FrMoF₆ (Immm, No. 71)
functional: r²SCAN+U
energy separation between the spin-up and spin-down valence-band maxima: 2.99 eV